Q: What does r2SCAN+rVV10 give for CrGeSe3 (R-3)?
A: The shear modulus G is 22.7 GPa, the Young modulus is 56.8 GPa, the Poisson's coefficient ν is 0.25, the volumetric mass density is 5.34 g cm⁻³, the bulk modulus is 29.8 GPa and the A^U is 4.9.

Task: estimate the DFT (r2SCAN) result for monoclinic Sc-Hf-Zr compound Sc8HfZr2 (No. 12).
Answer: shear modulus G 29.0 GPa, Young modulus 74.6 GPa, Poisson's coefficient ν 0.29, volumetric mass density 4.47 g cm⁻³, bulk modulus 58.5 GPa and A^U 1.2

Q: What does r2SCAN+U give for monoclinic copper magnesium iron oxide Cu3MgFe2O8 (No. 12)?
A: The shear modulus G is 70 GPa and the Young modulus is 185 GPa.

Task: estimate the DFT (r2SCAN) result for Zr3Co3NiSn3 (P3m1).
Answer: shear modulus G 76 GPa and Young modulus 192 GPa

Task: estimate the r2SCAN+U result for cubic copper magnesium manganese oxide Cu2MgMn3O8 (No. 212).
Answer: shear modulus G 67.1 GPa, Young modulus 178 GPa, Poisson's coefficient ν 0.32, volumetric mass density 5.17 g cm⁻³, bulk modulus 168 GPa and A^U 0.27

Q: What does DFT (r2SCAN) give for Ni2RhPt (I-4m2)?
A: The shear modulus G is 98.6 GPa, the Young modulus is 260 GPa, the Poisson's coefficient ν is 0.32, the volumetric mass density is 13.5 g cm⁻³, the bulk modulus is 236 GPa and the A^U is 0.84.

Task: estimate the DFT (r2SCAN) result for monoclinic tantalum niobium carbide Ta3NbC (No. 12).
Answer: shear modulus G 83 GPa and Young modulus 221 GPa

Task: estimate the DFT (r2SCAN) result for SrGe2 (Pnma).
Answer: shear modulus G 22 GPa and Young modulus 55 GPa

Task: estimate the DFT (r2SCAN) result for rhombohedral rubidium iridium oxide Rb2Ir3O8 (No. 166).
Answer: shear modulus G 32 GPa and Young modulus 83 GPa

Task: estimate the DFT (r2SCAN) result for ThCr2Si2-type ScCo2Si2.
Answer: shear modulus G 105 GPa and Young modulus 263 GPa

Q: What does DFT (r2SCAN) give for CoRh2 (Cm)?
A: The shear modulus G is 111 GPa, the Young modulus is 289 GPa, the Poisson's coefficient ν is 0.30, the volumetric mass density is 11.2 g cm⁻³, the bulk modulus is 242 GPa and the A^U is 0.10.

Q: What does DFT (r2SCAN) give for tetragonal Ba-Pt-Zn-In compound BaPt2ZnIn (No. 119)?
A: The shear modulus G is 21.6 GPa, the Young modulus is 59.8 GPa, the Poisson's coefficient ν is 0.38, the volumetric mass density is 10.4 g cm⁻³, the bulk modulus is 83.1 GPa and the A^U is 0.38.

Q: What does r2SCAN+rVV10 give for CuGaGeS4 (I-4)?
A: The shear modulus G is 35 GPa and the Young modulus is 86 GPa.

Q: What does DFT (r2SCAN) give for monoclinic cesium tetrafluoroarsenate(III) (No. 4)?
A: The shear modulus G is 6 GPa and the Young modulus is 15 GPa.

Q: What does DFT (r2SCAN) give for orthorhombic Ca-La-Zn compound Ca2LaZn2 (No. 63)?
A: The shear modulus G is 17.6 GPa, the Young modulus is 44.3 GPa, the Poisson's coefficient ν is 0.26, the volumetric mass density is 4.07 g cm⁻³, the bulk modulus is 30.7 GPa and the A^U is 0.34.

Task: estimate the r2SCAN+D4 result for trigonal copper(II) telluride (No. 164).
Answer: shear modulus G 11 GPa and Young modulus 30 GPa